Simulation summary

Q: What does DFT-r2SCAN give for Zn3ScAlO6 (R3m, no. 160)?
A: The shear modulus is 60.3 GPa, the Young's modulus is 162 GPa, the Poisson ratio is 0.35, the density is 4.92 g/cm³, the hydrostatic bulk modulus is 175 GPa and the universal anisotropy index is 0.25.

Q: What does DFT-r2SCAN give for L21 LuCu2In?
A: The permittivity at 633 nm (ε1) is -1.3 and the permittivity at 633 nm (ε2) is 18.